First-principles data

Within r2SCAN, CaZn2WO6 (R3) is found to have a volume of the unit cell (hexagonal axes) of 356.3 Å³ and a number of atoms in the cell of 30.